Simulation summary

- Bi2La6Se3Te (C2/m): HSE06 hybrid DFT calculated band gap 0.0 eV
- Ge2PdTi6 (P-62m): r2SCAN meta-GGA energy of formation -0.5 eV/atom
- antimony(V) oxide (C2/c), at 600 K: r2SCAN meta-GGA median free path (heat carriers) 30 nm, median speed (heat carriers) 3.2 km/s, median lifetime (heat carriers) 8.1 ps
- Co8Hf2TaZr (R3m): r2SCAN meta-GGA electrons per atom (filled shells, Co 3d) 7.8, band centre from the Fermi level (filled shells, Co 3d) -2.61 eV